Simulation summary

SrGeCl (R-3m)
functional: PET-MAD-S 1.6 (machine-learned potential)
cell volume V (hexagonal axes, Z = 6): 510.4 Å³

iron cobalt nickel boride (FeCo3Ni4B4) (Amm2)
functional: PET-OMat-S (machine-learned potential)
conventional cell volume (24 atoms): 208.7 Å³
volume per atom: 8.697 Å³

barium lead tin oxide (BaPbSn2O6) (I4mm)
functional: MACE-MPA-0 (machine-learned potential)
conventional cell volume: 290.9 Å³
number of atoms in the cell: 20

tantalum molybdenum oxide (TaMoO5) (C2/c)
functional: r2SCAN+U+rVV10
volume of the conventional unit cell: 336.8 Å³
number of atoms in the cell: 28